Computed values

Zn4SSe3 (P3m1), -1% biaxial strain in the (0001) plane; r2SCAN meta-GGA; lowest ω_opt(Γ) (< 0 if imaginary) 44.47 1/cm; mean clamped-ion dielectric constant 6.070; orientationally averaged refractive index in the long-wavelength limit 2.464
Cu2GeTe3 (Imm2); PET-OMat-S (machine-learned potential); lowest ω_opt(Γ) (< 0 if imaginary) 44.69 1/cm
InPd₃ (Pm3̄m, no. 221), biaxially strained by +1.5% in the (111) plane; DFT-LDA; lowest ω_opt(Γ) (< 0 if imaginary) 120.7 1/cm
SnTe (Pnma, no. 62), under 1 GPa; rVV10; lowest ω_opt(Γ) (< 0 if imaginary) 16.95 1/cm
TiCuZnIn (F-43m); BEEF-vdW; lowest ω_opt(Γ) (< 0 if imaginary) 129.5 1/cm
Sr2AgZn (Fm-3m); MACE-MPA-0 (machine-learned potential); lowest ω_opt(Γ) (< 0 if imaginary) 51.44 1/cm
BeCdS₄Zn₂ (P3m1, no. 156); r2SCAN meta-GGA; lowest ω_opt(Γ) (< 0 if imaginary) 43.85 1/cm; mean clamped-ion dielectric constant 5.325; orientationally averaged refractive index in the long-wavelength limit 2.308; extraordinary minus ordinary refractive index 0.080
ZnHg4S4Te (I-4); HSE06 hybrid DFT; lowest ω_opt(Γ) (< 0 if imaginary) 26.92 1/cm
ordered Cd₀.₅Zn₀.₅Se (Cm, no. 8); HSE06 hybrid DFT; lowest ω_opt(Γ) (< 0 if imaginary) 40.19 1/cm
Au₂CuMg₃ (Cmmm, no. 65), constrained to the Mg₃Ir₂Cu lattice; r2SCAN meta-GGA; lowest ω_opt(Γ) (< 0 if imaginary) 57.22 1/cm
Al₂Mn₃Nb (P4/mmm, no. 123); HISS; lowest ω_opt(Γ) (< 0 if imaginary) 115.1 1/cm
S₂Zr (R3̄m, no. 166), under 0.5 GPa; HSE06+D3(BJ); lowest ω_opt(Γ) (< 0 if imaginary) 174.9 1/cm
Si₂Y (P6/mmm, no. 191); r2SCAN meta-GGA; lowest ω_opt(Γ) (< 0 if imaginary) 134.3 1/cm
CaRuSc₂ (P4/mmm, no. 123); DFT (PBEsol); lowest ω_opt(Γ) (< 0 if imaginary) 77.94 1/cm
CrNi4 (I4/m), on the lattice of WNi4; MACE-MPA-0 (machine-learned potential); lowest ω_opt(Γ) (< 0 if imaginary) 151.2 1/cm
GeS2 (I-42d); AM05; lowest ω_opt(Γ) (< 0 if imaginary) 86.93 1/cm
As₃In₂Na₆P (Cm, no. 8); DFT (PBEsol); lowest ω_opt(Γ) (< 0 if imaginary) 12.28 1/cm
AgCl₄Li₃ (R3m, no. 160), biaxially strained by -1% in the (0001) plane; r2SCAN meta-GGA; lowest ω_opt(Γ) (< 0 if imaginary) 20.49 1/cm; mean clamped-ion dielectric constant 2.685; orientationally averaged refractive index in the long-wavelength limit 1.639; extraordinary minus ordinary refractive index 0.005
Al₂CuRh (P4/mmm, no. 123); optPBE-vdW; lowest ω_opt(Γ) (< 0 if imaginary) 84.58 1/cm
LiNaO₄S (I4̄, no. 82); MACE-MPA-0 (machine-learned potential); lowest ω_opt(Γ) (< 0 if imaginary) 106.7 1/cm
MoTi₂Zn (Fm3̄m, no. 225); DFT (PBEsol); lowest ω_opt(Γ) (< 0 if imaginary) 170.8 1/cm; λ_ep 0.840; electron mean free path (EMFP) at 300 K 2.344 nm
ordered Ta₁.₅Nb₂.₅Pt (Amm2, no. 38), [010]–[100] shear strain: +3.6%; DFT (PBEsol); lowest ω_opt(Γ) (< 0 if imaginary) 46.87 1/cm
SSe₂Sn₅Te₂ (R3m, no. 160), constrained to the Ge₅SSe₂Te₂ lattice; DFT (PBEsol); lowest ω_opt(Γ) (< 0 if imaginary) 56.41 1/cm
AcClS (F4̄3m, no. 216), biaxially strained by -1% in the (111) plane; HSE12; lowest ω_opt(Γ) (< 0 if imaginary) 152.0 1/cm